| compound | symmetry | theory | average volume per atom [Å³/atom] |
|---|---|---|---|
| Mg2CdWN4 | Pmn21 | r2SCAN | 14 |